Simulation summary

## orthorhombic perovskite InBiO3 (space group Pna21), hydrogen interstitial (H_i), growth conditions giving the lowest defect formation energy
r²SCAN with HSE06 band edges results
defect formation energy ΔH_D,q (q = +1, E_F = E_V): -1.32 eV
defect formation energy ΔH_D,q (q = -1, E_F = E_V): 4.78 eV

## Cu2ZnSnSeS3 (space group P1), Al on Zn's site, in the growth that favours it most
r²SCAN with HSE06 band edges results
defect formation energy ΔH_D,q (q = +1, E_F = E_V): -0.07 eV
defect formation energy ΔH_D,q (q = 0, E_F = E_V): 1.08 eV

## In2SnO5 (indium tin oxide) (space group Cmcm), hydrogen interstitial (H_i), growth conditions giving the lowest defect formation energy
r²SCAN with HSE06 band edges results
defect formation energy ΔH_D,q (q = +1, E_F = E_V): -2.30 eV
defect formation energy ΔH_D,q (q = 0, E_F = E_V): 0.59 eV

## defect chalcopyrite Ga2ZnTe4, antisite gallium on the zinc sublattice (GaZn), growth conditions giving the lowest defect formation energy
r²SCAN+rVV10 with HSE06 band edges results
defect formation energy ΔH_D,q (q = +1, E_F = E_V): -0.67 eV
defect formation energy ΔH_D,q (q = 0, E_F = E_V): 1.03 eV
defect formation energy ΔH_D,q (q = -1, E_F = E_V): 2.37 eV

## YSc3O6 (yttrium scandium oxide) (space group Ia-3), antisite scandium on the yttrium sublattice (ScY), growth conditions giving the lowest defect formation energy
r²SCAN with HSE06 band edges results
remark: Its formation energy is below zero at every Fermi level, so either the crystal takes up this defect in bulk, or a competing phase that would limit it isn't listed
defect formation energy ΔH_D,q (q = 0, E_F = E_V): -0.22 eV

## HoCuS2 (holmium copper sulfide) (space group Pnma), zirconium incorporated on the holmium sublattice (ZrHo), growth conditions giving the lowest defect formation energy
r²SCAN with HSE06 band edges results
remark: further charges may be stable
defect formation energy ΔH_D,q (q = +1, E_F = E_V): -0.83 eV
defect formation energy ΔH_D,q (q = 0, E_F = E_V): 0.95 eV
defect formation energy ΔH_D,q (q = -1, E_F = E_V): 3.59 eV
defect formation energy ΔH_D,q (q = -2, E_F = E_V): 6.39 eV
defect formation energy ΔH_D,q (q = -3, E_F = E_V): 9.48 eV

## Al2TeSe2 (space group I41md), Te vacancy, in the growth that favours it most
r²SCAN+rVV10 with HSE06 band edges results
remark: further charges may be stable
defect formation energy ΔH_D,q (q = +2, E_F = E_V): 1.02 eV
defect formation energy ΔH_D,q (q = +1, E_F = E_V): 1.71 eV
defect formation energy ΔH_D,q (q = 0, E_F = E_V): 1.92 eV
defect formation energy ΔH_D,q (q = -1, E_F = E_V): 4.33 eV
defect formation energy ΔH_D,q (q = -2, E_F = E_V): 7.28 eV

## Rb2Pt(CN)4 (space group Imma), P on N's site, site 8g at 0.25 0.53 0.25, in equilibrium with the phases into which the crystal would decompose
r²SCAN with HSE06 band edges results
defect formation energy ΔH_D,q (q = +2, E_F = E_V): 3.73 eV
defect formation energy ΔH_D,q (q = +1, E_F = E_V): 3.32 eV
defect formation energy ΔH_D,q (q = 0, E_F = E_V): 3.98 eV

## wollastonite (CaSiO3) (space group P-1), native silicon interstitial (Si_i), growth conditions giving the lowest defect formation energy
r²SCAN with HSE06 band edges results
defect formation energy ΔH_D,q (q = +4, E_F = E_V): -9.01 eV
defect formation energy ΔH_D,q (q = +3, E_F = E_V): -6.11 eV
defect formation energy ΔH_D,q (q = +2, E_F = E_V): -4.03 eV
defect formation energy ΔH_D,q (q = +1, E_F = E_V): 0.44 eV
defect formation energy ΔH_D,q (q = -1, E_F = E_V): 9.99 eV
defect formation energy ΔH_D,q (q = -2, E_F = E_V): 15.69 eV

## monoclinic ZnSiO3 pyroxene, antisite silicon on the zinc sublattice (SiZn), 4e site at (0, 0.77, 0.25), most favorable growth conditions for the defect
r²SCAN with HSE06 band edges results
remark: further charges may be stable
defect formation energy ΔH_D,q (q = +2, E_F = E_V): -5.40 eV
defect formation energy ΔH_D,q (q = +1, E_F = E_V): -0.71 eV
defect formation energy ΔH_D,q (q = 0, E_F = E_V): 3.98 eV

## GaTeCl (space group Pnnm), gallium-site vacancy (VGa), growth conditions giving the lowest defect formation energy
r²SCAN+rVV10 with HSE06 band edges results
remark: further charges may be stable
defect formation energy ΔH_D,q (q = +2, E_F = E_V): 1.78 eV
defect formation energy ΔH_D,q (q = +1, E_F = E_V): 1.58 eV
defect formation energy ΔH_D,q (q = 0, E_F = E_V): 2.12 eV
defect formation energy ΔH_D,q (q = -1, E_F = E_V): 3.39 eV
defect formation energy ΔH_D,q (q = -2, E_F = E_V): 5.47 eV
defect formation energy ΔH_D,q (q = -3, E_F = E_V): 7.63 eV

## Ba2TiSnO6 (barium titanium tin oxide) (space group Fm-3m), iron incorporated on the tin sublattice (FeSn), growth conditions giving the lowest defect formation energy
r²SCAN with HSE06 band edges results
remark: further charges may be stable
defect formation energy ΔH_D,q (q = -1, E_F = E_V): 2.25 eV